Computed values

crystal & symmetry & functional & result \\
\hline
Li4Ag2Ga & C2 & r2SCAN+rVV10 & unit-cell volume (14 atoms) 236.5 Å³ \\
NH$_{4}$Mo$_{5}$S$_{10}$·2NH$_{3}$ & No. 6 & rev-vdW-DF2 & unit cell volume 408.2 Å³; number of formula units Z 1 \\
Al$_{2}$AsP & No. 156 & r2SCAN & volume of the unit cell 86.76 Å³; number of formula units Z 1; volume per atom 21.69 Å³ \\
WMoAl10 & P312 & PBEsol & unit cell volume 182.4 Å³; number of formula units Z 1 \\
CsLi$_{4}$GaO$_{4}$ & No. 20 & PBE & unit cell volume 512.8 Å³; number of formula units Z 4; volume per atom 12.82 Å³ \\
YZrP$_{2}$ & No. 12 & r2SCAN+SOC & unit cell volume 163.5 Å³; number of atoms in the cell 8; volume per atom 20.43 Å³ \\
TaFe2 & Fd-3m & MACE-MPA-0 (machine-learned potential) & unit cell volume (24 atoms) 317.3 Å³; volume per atom 13.22 Å³ \\
MoAu$_{3}$P$_{2}$ & No. 143 & r2SCAN+rVV10 & unit-cell volume 1212 Å³; number of atoms in the cell 72 \\
LiGaGeO$_{4}$ & No. 82 & PBEsol+D3 & cell volume V 175.4 Å³; number of atoms in the cell 14 \\
CoCu$_{3}$ & No. 65 & PET-OMat-S (machine-learned potential) & cell volume (Z = 2) 92.39 Å³ \\
Cs$_{2}$GaTaSe$_{5}$ & No. 5 & r2SCAN+rVV10 & conventional cell volume 1139 Å³; number of atoms in the cell 36 \\
In$_{4}$N$_{2}$PAs & No. 8 & r2SCAN & volume of the conventional unit cell 335.0 Å³; number of formula units Z 2 \\
RhPt & No. 166 & PET-OMat-S (machine-learned potential) & volume of the unit cell (hexagonal axes) 88.96 Å³; number of atoms in the cell 6 \\
LaLuAl$_{2}$O$_{6}$ & No. 6 & PBEsol & conventional cell volume (Z = 1) 120.0 Å³ \\
copper(I) telluride (Cu$_{2}$Te) & No. 12 & r2SCAN+rVV10+SOC & volume of the conventional unit cell 224.7 Å³; number of formula units Z 4; volume per atom 18.72 Å³ \\
Hf3ZrC2 & R-3m & PET-MAD-S 1.6 (machine-learned potential) & cell volume (hexagonal axes) 599.7 Å³; number of atoms in the cell 36; volume per atom 16.66 Å³ \\
InGaS2 & R3m & PBEsol+D3 & unit cell volume (hexagonal axes, 12 atoms) 272.8 Å³; volume per atom 22.73 Å³ \\
CsMg$_{4}$P$_{3}$ & No. 123 & r2SCAN & conventional cell volume (8 atoms) 201.4 Å³ \\
NaHgSe & No. 12 & WC & unit cell volume 328.4 Å³; number of formula units Z 4 \\
Al$_{5}$P$_{4}$Sb & No. 119 & N12 & unit cell volume (20 atoms) 425.5 Å³ \\
Ni6BAs2 & P-62m & PBEsol & unit cell volume (9 atoms) 96.57 Å³; volume per atom 10.73 Å³ \\
In3AlP4 & Cmmm & PBEsol & cell volume 308.7 Å³; number of formula units Z 2 \\
IrCuAl2 & Cmme & HSE06 & volume of the unit cell 212.9 Å³; number of formula units Z 4 \\
LaY$_{2}$Ag$_{4}$Sn$_{4}$ & No. 71 & r2SCAN & cell volume 525.8 Å³; number of formula units Z 2; volume per atom 23.90 Å³ \\
In$_{2}$GaPSb$_{2}$ & No. 156 & r2SCAN+D3(BJ)-ATM & unit cell volume 176.9 Å³; number of atoms in the cell 6 \\
BaAsO3 & Fm-3m & r2SCAN & conventional cell volume (Z = 8) 523.2 Å³ \\
wurtzite indium nitride & - & r2SCAN+D3(BJ) & conventional cell volume (4 atoms) 61.98 Å³ \\
KFe$_{2}$PdCl$_{8}$ & No. 12 & r2SCAN+U+rVV10 & unit cell volume (24 atoms) 629.8 Å³; volume per atom 26.24 Å³ \\
SrCdSi & No. 119 & TM & cell volume V 310.9 Å³; number of formula units Z 4; volume per atom 25.91 Å³ \\
Zr$_{5}$ScC$_{3}$ & No. 8 & PET-OMat-S (machine-learned potential) & unit-cell volume (Z = 2) 312.4 Å³ \\
wurtzite CdS & P63mc & LDA & conventional cell volume 96.38 Å³; number of atoms in the cell 4 \\
Cu$_{3}$BeTe$_{4}$ & No. 121 & r2SCAN+rVV10 & unit cell volume (Z = 2) 382.7 Å³; volume per atom 23.92 Å³ \\